Computed values

Y8SiBi5 (I-4) by r2SCAN+rVV10 => μ<sub>0M</sub> 0.14 T, spin polarization at the Fermi level 50 %
InGdBr<sub>6</sub> (C2) by r2SCAN+rVV10 => μ<sub>0M</sub> 0.31 T